{"compound": "Co3Ni3Pt", "space_group": "P63/m, #176", "method": "r2SCAN meta-GGA", "distance between nearest nickel atoms [Å]": 2.45, "nearest-neighbour bond length d(Co–Ni) [Å]": 2.48, "nearest-neighbour bond length d(Co–Pt) [Å]": 2.52}
{"compound": "Cu2Ga3Y3", "space_group": "Cmcm, #63", "method": "r2SCAN meta-GGA", "nearest-neighbour bond length d(Cu–Ga) [Å]": 2.48, "nearest-neighbour bond length d(Y–Cu) [Å]": 3.01, "nearest-neighbour bond length d(Y–Ga) [Å]": 3.02}
{"compound": "Ba3CaO9Rh2", "space_group": "P-3m1, #164", "method": "r2SCAN meta-GGA", "nearest-neighbour bond length d(Rh–O) [Å]": 1.90, "nearest-neighbour bond length d(Ca–O) [Å]": 2.24, "nearest-neighbour bond length d(Ba–O) [Å]": 2.88}
{"compound": "Bi9I2", "space_group": "P21/m", "method": "r2SCAN+rVV10", "distance between nearest bismuth atoms [Å]": 3.03, "nearest-neighbour bond length d(Bi–I) [Å]": 3.09}
{"compound": "NiPd6Sb2", "space_group": "R-3m, #166", "method": "r2SCAN meta-GGA", "nearest-neighbour bond length d(Ni–Sb) [Å]": 2.55, "nearest-neighbour bond length d(Pd–Sb) [Å]": 2.61, "nearest-neighbour bond length d(Ni–Pd) [Å]": 2.66}
{"compound": "Ir9Nb2Rh", "space_group": "P4/mmm, #123", "method": "r2SCAN meta-GGA", "distance between nearest iridium atoms [Å]": 2.73, "nearest-neighbour bond length d(Nb–Ir) [Å]": 2.73, "nearest-neighbour bond length d(Rh–Ir) [Å]": 2.73}
{"compound": "As4Ca3Ir2", "space_group": "C2/m, #12", "method": "r2SCAN meta-GGA", "nearest-neighbour bond length d(Ir–As) [Å]": 2.43, "nearest-neighbour bond length d(Ca–As) [Å]": 2.93}
{"compound": "NiAs-type FeN", "space_group": "P63/mmc, #194", "method": "r2SCAN meta-GGA", "nearest-neighbour bond length d(Fe–N) [Å]": 2.06}
{"compound": "Co6NiP4", "space_group": "P-6m2, #187", "method": "r2SCAN meta-GGA", "nearest-neighbour bond length d(Co–P) [Å]": 2.13, "nearest-neighbour bond length d(Ni–P) [Å]": 2.57}
{"compound": "As2OS2", "space_group": "P1, #1", "method": "r2SCAN+rVV10", "nearest-neighbour bond length d(As–O) [Å]": 1.79, "nearest-neighbour bond length d(As–S) [Å]": 2.27}
{"compound": "La3Pd2Rh", "space_group": "Cmmm, #65", "method": "r2SCAN meta-GGA", "nearest-neighbour bond length d(La–Rh) [Å]": 3.05, "nearest-neighbour bond length d(La–Pd) [Å]": 3.11}
{"compound": "HoNa2PmSe4", "space_group": "P2/m, #10", "method": "r2SCAN+rVV10", "nearest-neighbour bond length d(Ho–Se) [Å]": 2.86, "nearest-neighbour bond length d(Pm–Se) [Å]": 2.92, "nearest-neighbour bond length d(Na–Se) [Å]": 2.98}